Calculated properties

* Pb(111) on HfO2(101) (tetragonal zirconia structure): r2SCAN+rVV10 (remark: this method failed a lab check: a work of adhesion's change between two substrates) interfacial work of separation 0.44 J/m², Wad (capped at 2γ_metal) 0.44 J/m², contact angle (CA) 93 degrees
* Pb₂FeC₆As₆ (space group P3̄1m): rVV10 enthalpy of formation 1.1 eV per atom
* Cs₃P₆N₁₁ (space group P4₁32): r2SCAN meta-GGA Vzz(P) 4.54 ×10²¹ V/m², (Vxx − Vyy)/Vzz at the P site 0.74
* BSi₂P (space group I4̄2d), 8 GPa: r2SCAN meta-GGA mean atomic volume 14 Å³ per atom
* C₁₂H₂₄Ba₂Cl₂N₄NiO₁₈ (space group P1̄): HSE06 hybrid DFT calculated Eg 3.8 eV
* CaBaLi₂P₂ (space group P3̄m1): r2SCAN meta-GGA square root of the per-axis mean-square displacement (MSD) of Li at 298 K 0.157 angstrom, square root of the per-axis mean-square displacement (MSD) of Ba at 298 K 0.109 angstrom, square root of the per-axis mean-square displacement (MSD) of Ca at 298 K 0.114 angstrom, square root of the per-axis mean-square displacement (MSD) of P at 298 K 0.097 angstrom
* BaLiGe₂ (space group Pnma): Meep, on r2SCAN ER of the wire-grid polarizer (WGP) at 365 nm 27.2 dB, optical transmission through the wire-grid polarizer (WGP) at 365 nm 65 %
* ZnAgNaF₄ (space group Imma), electron self-trapping: r2SCAN meta-GGA (remark: no self-trapped carrier was found) EST 0.00 eV